Calculated properties

TaSi2C3 [I-4m2] was studied in PET-OMAD-S (machine-learned potential), where its E_f equals 0.02 eV atom⁻¹. RbFeF3 [Cmmm] was studied in r2SCAN+U, where its E_f equals -2.78 eV atom⁻¹. NaGe6As6 [C2/m] was studied in DFT-r2SCAN, where its E_f equals -0.10 eV atom⁻¹. Within DFT-HSE06, La2Se2S [Pnma] is found to have an E_f of -2.34 eV atom⁻¹.